DFT results

compound; space group; functional; result
Na6PdSn2; R-3m; r2SCAN meta-GGA; cell volume (hexagonal axes, 27 atoms) 742.0 Å³
CuBe2GaTe4; I-4; HSE06 hybrid DFT; cell volume (Z = 2) 396.6 Å³
InAl2N3; P3m1; DFT (PBE); "cell volume (Z = 1) 74.22 Å³; volume per atom 12.37 Å³"
Gd2Pd6Ga3Al15; R32; PBE+U; cell volume (hexagonal axes, 78 atoms) 1402 Å³